DFT results

compound, space group, theory, largest spin moment within a sphere [μB], mean spin splitting in the top 1 eV of filled states [eV], mean spin splitting in the bottom 1 eV of empty states [eV], best other order less best altermagnet [meV per magnetic atom]
Ce8TiS17, C2/m, DFT (r2SCAN), 0.59, 0.005, 0.005, -0.6